Simulation summary

compound & space group & functional & result \\
\hline
triclinic C12H16Cl2CuN4O2 & No. 2 & HSE & theoretical smallest direct gap 3.36 eV \\
tetragonal BaB2C2 & No. 127 & HSE & theoretical smallest direct gap 0.41 eV; theoretical band-gap energy (incl. SOC) 0.10 eV; theoretical min. direct gap (incl. SOC) 0.30 eV \\
stibnite-type BiSbSe3 & - & HSE & theoretical smallest direct gap 1.32 eV; theoretical band-gap energy (incl. SOC) 1.08 eV \\
AgBO2 & C2/c & r2SCAN+rVV10 & theoretical smallest direct gap 2.05 eV \\